DFT results

Hf4SiP (I422, No. 97) / WC / volume of the unit cell (Z = 2): 213.7 Å³
AlGaIn2As4 (Pmm2, No. 25) / CHGNet 0.3.0 (machine-learned potential) / volume of the unit cell: 211.9 Å³ / number of formula units Z: 1 / volume per atom: 26.49 Å³